With PBEsol+SOC, we obtain for LaYAuZn in F-43m a cell volume V of 382.4 Å³ and a number of atoms in the cell of 16.